First-principles data

| Formula | Symmetry | Method | Total magnetic moment per atom [μ_B/atom] |
|---|---|---|---|
| Tl2U2O7 | C2/m | r²SCAN | 0.00 |
| Cs4Cu2PdS6 | C2/m | r²SCANh | 0.00 |
| Ag₂Nb₄O₁₁ | Cmm2 | r²SCAN | 0.00 |
| ScCuZnGa | F4̄3m | r²SCAN | 0.00 |